Calculations on InGaSe2 (indium gallium selenide) (No. 160) with rVV10 yield a unit-cell volume (hexagonal axes) of 673.5 Å³ and a number of atoms in the cell of 24.